Simulation summary

Q: What does r2SCAN+rVV10 give for orthorhombic CaTe₄Y₂ [Imma, no. 74]?
A: The average volume of calcium atoms by Bader partitioning is 14.6 Å^3, the average volume of yttrium atoms by Bader partitioning is 16.4 Å^3 and the average volume of tellurium atoms by Bader partitioning is 47.7 Å^3.

Task: estimate the r²SCAN result for orthorhombic BaCu₂Si [Pmmn, no. 59].
Answer: average volume of barium atoms by Bader partitioning 28.8 Å^3, average volume of copper atoms by Bader partitioning 16.3 Å^3 and average volume of silicon atoms by Bader partitioning 23.1 Å^3

Q: What does r2SCAN+rVV10 give for Sr2Ni2Si [R-3m]?
A: The average volume of nickel atoms by Bader partitioning is 18.4 Å^3 and the average volume of silicon atoms by Bader partitioning is 19.0 Å^3.

Task: estimate the r2SCAN+U result for orthorhombic CsLiNpO₃ [Cmcm, no. 63].
Answer: average volume of cesium atoms by Bader partitioning 34.0 Å^3, average volume of lithium atoms by Bader partitioning 2.9 Å^3, average volume of neptunium atoms by Bader partitioning 17.4 Å^3 and average volume of oxygen atoms by Bader partitioning 17.0 Å^3